compound & space group & case & method & remark & result \\
\hline
amorphous tantalum titanium hafnium oxide (Ta0.61Ti0.28Hf0.11O2.305) & - & - & r2SCAN+rVV10 & a learned potential made the glass & vibrational entropy at 300 K 2.36 k_B per atom; zero point energy E_ZP 72.3 meV atom⁻¹ \\
orthorhombic MgRuSn & Fdd2, orthorhombic & - & r²SCAN & - & energy above the convex hull 41 meV atom⁻¹; E_coh 3.93 eV per atom; DOS at the Fermi level 0.015 per eV per atom; unenhanced Sommerfeld coefficient γ 0.12 mJ/(mol K²); density ρ 7.95 g/cm³; ΔH_f (incl. SOC) -0.172 eV per atom \\
tetragonal AlCo4Ni3 & P4/mmm, tetragonal & in the unit cell of Ti3Co4Al & PBEsol+DMFT & - & linear specific heat coefficient γ 286.08 mJ/(mol K²) \\
tetragonal Al2Ca2Pd5Sn & P4/mbm, tetragonal & - & r²SCAN & - & energy above the convex hull 103 meV atom⁻¹; E_coh 4.26 eV per atom; DOS at the Fermi level 0.43 per eV per atom; unenhanced Sommerfeld coefficient γ 10.0 mJ/(mol K²); density ρ 7.13 g/cm³; ΔH_f (incl. SOC) -0.747 eV per atom \\